DFT results

Formula  Symmetry  Functional  Result
InGa4P2Sb3  R3m  HSE  unit cell volume (hexagonal axes) 794.9 Å³; number of formula units Z 3
HfZrTaWSi2  Pmn21  r²SCAN  volume of the conventional unit cell (12 atoms) 205.7 Å³
HfW4NbC6 (hafnium tungsten niobium carbide)  P3m1  PET-MAD-S 1.6 (machine-learned potential)  unit cell volume (12 atoms) 130.0 Å³
Mg8CdIr7F48  R-3  r²SCAN  unit cell volume (hexagonal axes, 192 atoms) 2431 Å³
CoAgBi4  P21/c  vdW-DF-cx  unit cell volume 307.6 Å³; number of formula units Z 2
RuRh4Al5  P4/mmm  r²SCAN  unit cell volume (Z = 1) 132.0 Å³
La7Ni5In6Ge3 (lanthanum nickel indium germanide)  P-6  r²SCAN  cell volume 487.4 Å³; number of formula units Z 1
L12 PtFe3  Pm-3m  MACE-MPA-0 (machine-learned potential)  unit cell volume (Z = 1) 52.34 Å³